{"compound": "Y on InAs(110)", "method": "r2SCAN with HSE06 band edges", "remark": "this method failed a lab check: a barrier's change between two contacts on one III–V crystal; this method failed a lab check: a barrier's change between two nitrides or other such compounds on Si or Ge", "electron barrier [eV]": -0.533, "hole barrier [eV]": 0.782}
{"compound": "Ga(010)/YVO₄(100) (zircon structure) interface", "method": "r2SCAN+rVV10 with HSE06 band edges", "electron barrier [eV]": 0.335}
{"compound": "Pd(111) on MgWO4(−111) (wolframite structure)", "method": "r2SCAN+rVV10 with HSE06 band edges", "electron barrier [eV]": 1.40}
{"compound": "NiSi₂(111)/monolayer GaTe", "method": "r2SCAN+rVV10 with HSE06 band edges", "remark": "this method failed a lab check: a barrier's change between two contacts, against spectra", "electron barrier [eV]": 0.936, "hole barrier [eV]": 1.187}
{"compound": "RhSn–3C-SiC(100) interface", "method": "r2SCAN with HSE06 band edges", "remark": "this method failed its lab check", "electron barrier [eV]": 0.74, "hole barrier [eV]": 1.48}
{"compound": "V₃Ir–diamond(110) interface", "method": "r2SCAN with HSE06 band edges", "remark": "this method failed its lab check", "electron barrier [eV]": 4.13, "hole barrier [eV]": 1.17}
{"compound": "V₂Ga₅–AlSb(110) interface", "method": "r2SCAN with HSE06 band edges", "remark": "this method failed its lab check", "electron barrier [eV]": 0.96, "hole barrier [eV]": 0.61}
{"compound": "C2/m TaSb2(10-1) on Fm-3m Rb2S(111)", "method": "r2SCAN+rVV10 with HSE06 band edges", "remark": "this method failed a lab check: a barrier's change between two metals on one substrate", "electron barrier [eV]": 1.85, "hole barrier [eV]": 1.11}